Simulation summary

## Mn2CoSn in F-43m, +2% biaxial strain in the (111) plane, other dimensions held
WC results
DOS within ~0.2 eV of E_F: 1.228 states/eV per atom
mean Fermi speed: 2.206 10⁵ m/s

## tetragonal GaMnV in I4mm
GGA-PBEsol results
DOS within ~0.2 eV of E_F: 1.047 states/eV per atom
mean Fermi speed: 2.094 10⁵ m/s
Voigt–Reuss–Hill shear modulus: 93.79 GPa
isotropic Young's modulus in the Voigt–Reuss–Hill (VRH) scheme: 243.4 GPa
elastic stiffness constant C11: 318.0 GPa
elastic stiffness constant C12: 154.3 GPa

## orthorhombic AlAu3 in Immm
r²SCAN results
DOS within ~0.2 eV of E_F: 0.230 states/eV per atom
mean Fermi speed: 9.715 10⁵ m/s

## rhombohedral Al4Pt2Ti in R-3m, -0.75% (11-20) biaxial strain
GGA-PBEsol results
DOS within ~0.2 eV of E_F: 0.584 states/eV per atom
spin polarization P close to the Fermi level: 53.19 %
highest spin moment of any atom: 0.471 Bohr magnetons
E_strain: 1.551 meV/atom
mean in-plane normal stress in the tension-positive convention: -2.051 GPa

## monoclinic MoTi2C in C2/m
GGA-PBEsol results
DOS within ~0.2 eV of E_F: 0.721 states/eV per atom
mean Fermi speed: 3.246 10⁵ m/s
Voigt–Reuss–Hill shear modulus: 38.43 GPa
isotropic Young's modulus in the Voigt–Reuss–Hill (VRH) scheme: 108.3 GPa
orientationally averaged unscreened plasma frequency: 4.741 eV
(ρλ)_avg over directions: 9.554 10⁻¹⁶ Ω m²

## orthorhombic Mo3B4 in Immm
LAK results
DOS within ~0.2 eV of E_F: 0.406 states/eV per atom

## hexagonal TaN in P-62m, under 2 GPa pressure
r²SCAN results
DOS within ~0.2 eV of E_F: 0.084 states/eV per atom

## rhombohedral Ag2LaMg in R-3m
MS-B86bl results
DOS within ~0.2 eV of E_F: 0.774 states/eV per atom
mean Fermi speed: 4.660 10⁵ m/s

## trigonal Bi2Cd2Sr in P-3m1
WC results
DOS within ~0.2 eV of E_F: 0.067 states/eV per atom

## monoclinic Nb2TaSi3Ge3 in C2
GGA-PBEsol results
DOS within ~0.2 eV of E_F: 0.399 states/eV per atom

## rhombohedral Cu2MgSr in R3m, at the lattice parameters of SrMgZn2
r2SCAN+D3(BJ) results
DOS within ~0.2 eV of E_F: 0.482 states/eV per atom
mean Fermi speed: 6.420 10⁵ m/s

## Au5Zn4Ge in P4/mmm
GGA-PBEsol results
DOS within ~0.2 eV of E_F: 0.224 states/eV per atom

## cubic Ir3W in Pm-3m, (111) surface plane, thickness t = 4.5 Å
HSE results
DOS within ~0.2 eV of E_F: 0.502 states/eV per atom

## monoclinic AlAg4 in C2/m, at the lattice parameters of Ag4In
SCAN results
DOS within ~0.2 eV of E_F: 0.286 states/eV per atom

## monoclinic Bi3Sb2Se2 in C2/m
BEEF-vdW results
DOS within ~0.2 eV of E_F: 0.319 states/eV per atom

## NiAl4 in R-3m, on the lattice of AgAl4
HSE results
DOS within ~0.2 eV of E_F: 0.319 states/eV per atom